DFT results

Calculations on monoclinic Y₂Ru₂Sn₂C [C2/m, No. 12] with r2SCAN meta-GGA yield a mean net atomic charge of Y from Bader analysis of 1.72 e, a mean net atomic charge of Ru from Bader analysis of -0.57 e, a mean net atomic charge of Sn from Bader analysis of -0.56 e and a mean net atomic charge of C from Bader analysis of -1.17 e. With r2SCAN + SOC, we obtain for conduction electrons in triclinic lanthanum hypophosphite [P-1, No. 2] (remark: The electrons are so heavy that they may hop rather than move in bands, which the calculation assumes) a maximum power factor divided by relaxation time at 300 K of 0.84 ×10¹⁰ W/(m K² s), a maximum power factor divided by relaxation time at 600 K of 0.61 ×10¹⁰ W/(m K² s) and a maximum power factor divided by relaxation time at 900 K of 0.49 ×10¹⁰ W/(m K² s). Calculations on tetragonal Pb₄MnS₅ [I4, No. 79] with r2SCAN+rVV10 yield a mean atomic volume of 24.6 A^3/atom. Calculations on copper at an interstitial site in hexagonal In₃PO₄ [P6₃, No. 173] (in the growth that favours it most) with r2SCAN with HSE06 band edges yield a formation energy E_f of the defect with charge +1 for a Fermi level at the top of the valence band of 0.53 eV. With r2SCAN + SOC, we obtain for electrons in Zr2Pt2InSb [I-42d] (remark: The undoped crystal's own electrons and holes change the coefficient by 10 μV/K or more up to 10¹⁸ per cm³ at 900 K, and the second set's often at heavier doping and lower temperature too. Those values hang on the gap, and on giving electrons and holes the same relaxation time. HSE06 gives these bands a gap of 1.16 eV) a maximum power factor divided by relaxation time at 300 K of 14 ×10¹⁰ W/(m K² s), a maximum power factor divided by relaxation time at 600 K of 30 ×10¹⁰ W/(m K² s) and a maximum power factor divided by relaxation time at 900 K of 48 ×10¹⁰ W/(m K² s). Calculations on tetragonal ErZn₁₂ [I4/mmm, No. 139] with r2SCAN meta-GGA yield a C11 of 201 GPa, a C12 of 38.0 GPa, a C13 of 60.5 GPa, a C33 of 151 GPa, a C44 of 63.8 GPa and a C66 of 50.8 GPa. With r2SCAN meta-GGA, we obtain for the (10-11) surface of Sr6Nb7O21 [R-3] (ending in NbO2 over SrO, NbO2, SrO, NbO2 and SrO) a work function φ of 2.68 eV. Calculations on trigonal Ag₂GaAl₂ [P-3m1, No. 164] with r2SCAN meta-GGA yield an intraband plasma frequency of 7.05 eV, a root mean square (RMS) electron velocity on the Fermi surface of 9.49 ×10⁵ m/s, an interconnect figure of merit ρλ of 10.3 ×10⁻¹⁶ Ω m², a lowest plasma frequency ωp of 5.76 eV, an ωp,max of 7.62 eV and a product of resistivity and electron mean free path along the most favourable axis of 9.13 ×10⁻¹⁶ Ω m². With r2SCAN+D3(BJ), we obtain for monoclinic PtSeSO₈ [Cm, No. 8] (+0.8% biaxial strain in the (010) plane) a largest O–ligand distance in the first coordination shell of 1.717 angstrom. Calculations on AuAsTe [C2/m] with r2SCAN+rVV10 yield a mass per unit volume of 9.21 g/cm3, an energy relative to the most stable decomposition products of 69 meV/atom, an E_coh per atom of 3.11 eV/atom and a DOS at the Fermi level of 0.18 per eV per atom. Calculations on the (010) surface of BaNdSn2S6 [Pmc21] (ending in S over S and Ba, from the bulk band edges) with r2SCAN meta-GGA (remark: 4f levels left out) yield a surface ionization energy of 5.55 eV. Calculations on triclinic Pb₂Se₅ [P1, No. 1] with HSE06 + SOC yield an undoped thermopower at 300 K with ∇T along the direction of best electrical conduction of -656 uV/K, an undoped thermopower at 600 K with ∇T along the direction of best electrical conduction of -445 uV/K, an undoped thermopower at 900 K with ∇T along the direction of best electrical conduction of -356 uV/K, a thermopower S at 300 K (undoped, direction of second-highest electrical conductivity) of 594 uV/K, a thermopower S at 600 K (undoped, direction of second-highest electrical conductivity) of 97 uV/K and a thermopower S at 900 K (undoped, direction of second-highest electrical conductivity) of 184 uV/K. With r2SCAN meta-GGA, we obtain for hcp tin [P6₃/mmc, No. 194] (remark: doubtful) an average vF of 13.36 10⁵ m/s. With r2SCAN meta-GGA, we obtain for orthorhombic Zr₆MoCo₅ [Cmmm, No. 65] a zirconium 4d density of states at the Fermi energy per eV per zirconium atom of 0.63, a molybdenum 4d density of states at the Fermi energy per eV per molybdenum atom of 0.52 and a cobalt 3d density of states at the Fermi energy per eV per cobalt atom of 0.26. Calculations on C15 ZrCr₂ with DFT (PBEsol) yield a shear modulus of elasticity of 56 GPa and a Young's modulus of 154 GPa. With r2SCAN+rVV10, we obtain for a rhombohedral Pt₃Te₄(0001)/cubic MgO(100) junction (remark: this method failed a lab check: work of separation) an interfacial work of separation of 0.383 J m⁻². Calculations on tetragonal LaScGa₂ [P4/mmm, No. 123] (+0.5% uniaxial strain along [001]) with optB88-vdW yield a mean atomic volume of 22.8 A^3/atom. Calculations on monoclinic Rb₂Cu(CO₃)₂ [C2/m, No. 12] with r2SCAN shifted to the HSE06 gap yield a 589 nm refractive index for polarization 3° off the c-axis of 1.53, an index of refraction at 589 nm approximately perpendicular to the bc-plane of 1.60 and a refractive index along the b axis at 589 nm of 1.91. Calculations on the (10-10) surface plane of hexagonal Nb₂FeGa₃ [P6₃/mmc, No. 194] (8.7 Å film) with HISS (remark: doubtful) yield a magnetic moment of 0.34 Bohr magnetons per atom. Calculations on YPd7Ga2 [I4/mmm] with r2SCAN meta-GGA yield a mean interband ε″ (800–2500 nm) of 33. Calculations on orthorhombic Ru₂Ge₃ with r2SCAN meta-GGA yield a nearest-neighbour bond length d(Ru–Ge) of 2.40 angstrom. With r2SCAN meta-GGA, we obtain for YTaCo [P4/nmm] (remark: metallic, and in good metals electrons carry most of the heat) a ratio of bulk modulus to shear modulus of 2.57, a longitudinal wave speed cL of 4.36 km/s, a transverse acoustic velocity of 2.21 km/s, a Debye sound velocity vD of 2.48 km/s, a Debye temp. of 272 K and a lower limit of lattice thermal conductivity of 0.67 W/m-K. With r2SCAN meta-GGA, we obtain for Y2RuIr3P4 [P-4m2] a spectral reflectance R(λ) at 450 nm of 43 %, a spectral reflectance R(λ) at 550 nm of 41 %, a spectral reflectance R(λ) at 633 nm of 44 % and a spectral reflectance R(λ) at 650 nm of 45 %. With r2SCAN+SOC, we obtain for titanium incorporated on the niobium sublattice in CuAu-type NbIr (1 in 16) an energy of substitution of -0.47 eV. With DFT-LDA, we obtain for hexagonal V₂Pt₃Ir₃ [P-6m2, No. 187] a near-Fermi-level density of states (DOS, window half-width ≈ 0.2 eV) of 0.810 states/eV per atom. With r2SCAN+rVV10, we obtain for monoclinic C₁₉H₁₅ClN₄O [Cc, No. 9] a m* of holes at 5° from the c-axis of 8.2 m₀, a m*h,b of 14 m₀ and a mh* (5° from a*) of 16 m₀. With r2SCAN+rVV10, we obtain for monoclinic K₂PaCl₄F₂ [C2/m, No. 12] a mean net atomic charge of K from Bader analysis of 0.89 e, a mean net atomic charge of Pa from Bader analysis of 2.64 e, a mean net atomic charge of Cl from Bader analysis of -0.73 e and a mean net atomic charge of F from Bader analysis of -0.74 e. Calculations on orthorhombic Ti₂Fe₂Zn [Immm, No. 71] with r2SCAN meta-GGA yield an electric field gradient Vzz at Ti of -2.71 ×10²¹ V/m², an asymmetry parameter of the electric field gradient at Ti of 0.39, an absolute value of the nuclear quadrupole coupling constant of titanium of 16.2 MHz, a Ti NQR frequency ν_NQR (highest line) of 3.42 MHz, an electric field gradient Vzz at Fe of -5.24 ×10²¹ V/m² and an asymmetry parameter of the electric field gradient at Fe of 0.67. Calculations on the (100) surface of MgCu4Sn [F-43m] (ending in half a plane of Mg over 2 Cu) with r2SCAN meta-GGA yield a work function φ of 3.81 eV. With HSE06 hybrid DFT, we obtain for HgCdAsBr [Pmma] a theoretical energy gap of 2.01 eV. With r2SCAN meta-GGA, we obtain for orthorhombic ZnMnVN₃ [C222₁, No. 20] a mass per unit volume of 5.13 g/cm3 and an E_coh per atom of 4.66 eV/atom. With HSE06 hybrid DFT, we obtain for cubic HfAuMg₂ [F-43m, No. 216] a wavenumber of the lowest-lying optical phonon at the Brillouin zone centre (negative if imaginary) of 88.45 cm^-1.